Simulation summary

Within r²SCAN, NbPd6Al (P4/mmm) is found to have a mean Bader effective charge QB of Nb of 1.54 e, a mean Bader effective charge QB of Pd of -0.52 e and a mean Bader effective charge QB of Al of 1.61 e.

GaAlBP3 (P3m1) ((0001) plane strained biaxially by -0.75%) was studied in LDA, where its computed bandgap energy equals 0.75 eV.